r²SCAN with HSE06 band edges run on orthorhombic silver gallium sulfide, substitutional fluorine on the sulfur site (FS), site 4a at 0.1 0.14 0.61 finished: (1+/1-) level relative to the valence band maximum = 1.87 eV, (1+/1-) level's depth below the conduction band minimum = 0.52 eV
r²SCAN with HSE06 band edges run on cubic magnesium phosphide, substitutional sulfur on the phosphorus site (SP), site 24d at 0.27 0 0.25 finished: (1+/0) level relative to the valence band maximum = 2.20 eV, (1+/0) level's depth below the conduction band minimum = 0.04 eV
r²SCAN with HSE06 band edges run on Ti2SnO6 (titanium tin oxide) (P-31m), substitutional antimony on the tin site (SbSn) finished: (1+/1-) level relative to the valence band maximum = 3.03 eV, (1+/1-) level's depth below the conduction band minimum = 0.44 eV
r²SCAN+rVV10 with HSE06 band edges run on C6H5Cl2NaO4S (P21/c), H vacancy, site 4e at 0.26 0.67 0.75 finished: (0/1-) level relative to the valence band maximum = 3.22 eV, (0/1-) level's depth below the conduction band minimum = 1.58 eV
hybrid DFT (HSE06) run on α-alumina (R-3c), nitrogen-nitrogen pair (NO–NO) (remark: the host may rearrange around N_O–N_O(+3)) finished: (3+/2+) level relative to the valence band maximum = 0.94 eV, (3+/2+) level's depth below the conduction band minimum = 7.16 eV
DFT (r2SCAN) run on calcium fluoride (CaF2) (Fm-3m), vacancy-oxygen pair (VF–OF) finished: (1+/0) level relative to the valence band maximum = 2.56 eV, (0/1-) level relative to the valence band maximum = 7.09 eV, (1-/2-) level relative to the valence band maximum = 8.14 eV
r²SCAN with HSE06 band edges run on calcium titanate-type magnesium aluminate, oxygen interstitial (O_i) (remark: further charges may be stable) finished: (0/1-) level relative to the valence band maximum = 4.27 eV, (0/1-) level's depth below the conduction band minimum = 2.85 eV, (1-/2-) level relative to the valence band maximum = 5.59 eV, (1-/2-) level's depth below the conduction band minimum = 1.53 eV
hybrid DFT (HSE06) run on monoclinic hafnium oxide, substitutional yttrium on the hafnium site (YHf) finished: (0/1-) level relative to the valence band maximum = 0.47 eV, (0/1-) level's depth below the conduction band minimum = 5.22 eV